## InGaSe3 (P63/mmc)
PBEsol results
unit-cell volume (Z = 2): 247.0 Å³

## fcc La (Fm-3m)
PET-OMAD-S (machine-learned potential) results
unit-cell volume (4 atoms): 135.0 Å³
volume per atom: 33.76 Å³

## Zr2TlN MAX phase
HSE06 results
unit-cell volume: 139.9 Å³
number of atoms in the cell: 8
volume per atom: 17.49 Å³

## gallium(II) sulfide (Cmcm)
LDA results
unit-cell volume (16 atoms): 328.4 Å³